{"formula": "YRbSeTe", "sg": "R3m, no. 160", "xc": "DFT (PBEsol)", "bulk modulus [GPa]": 34}
{"formula": "Sc5As2S", "sg": "Pnma, no. 62", "xc": "r2SCAN meta-GGA", "bulk modulus [GPa]": 96}
{"formula": "thallium tetrafluoroaluminate", "sg": "C2/c, no. 15", "xc": "r2SCAN meta-GGA", "bulk modulus [GPa]": 51}
{"formula": "Ta6AlSi", "sg": "Pm-3", "xc": "r2SCAN meta-GGA", "bulk modulus [GPa]": 195}